First-principles data

Compound; Space group; System; Functional; Remark; Result
SnS; P213; temperature: 300, bands: hse06, carriers: holes, doping: 19; strained cells' levels (r2SCAN, without spin-orbit coupling); -; hole deformation potential 1.4 eV
Y2PdZn; Fm-3m; -; r²SCAN; -; formation energy -0.62 eV per atom
Bi2MgFeO6; R3; -; HSE06; -; "magnitude of the largest Fe magnetic moment within atomic spheres 3.97 μ_B; magnitude of the largest O magnetic moment within atomic spheres 0.26 μ_B; magnitude of the largest Bi magnetic moment within atomic spheres 0.10 μ_B"
Cmc21 SrBi2Ta2O9(100) on F-43m GaP(100); -; -; r2SCAN+rVV10; -; "shortest nearest-neighbour distance across the interface 1.95 angstrom; dipole potential step across the interface -0.52 eV"
Co2SbAsS2; P21; -; HSE06; -; "shortest Sb–neighbor distance in the first coordination shell 2.434 angstrom; d_max from Sb to its first coordination shell 2.470 angstrom"
GeV2O6; P-1; -; Boltzmann equation in the hybrid HSE06; without scattering by spins; "anisotropy factor κ_lat(max)/κ_lat(min) at T = 300 K from the BTE with the HSE06 hybrid functional 2.43; smallest eigenvalue of κ_lat (HSE06, phonon BTE, T = 300 K) 7.90 W m-1 K-1; HSE06 lattice thermal conductivity κ_lat at 300 K, averaged over x, y and z 12.8 W m-1 K-1"
Pd3Al; Pm-3m; -; PBEsol; -; wavenumber of the lowest-lying optical phonon at the Brillouin zone centre (negative if imaginary) 129.0 cm⁻¹
Cs4Ag3CuF12; Im-3m; -; r²SCAN; -; cell volume per atom 16.9 Å³/atom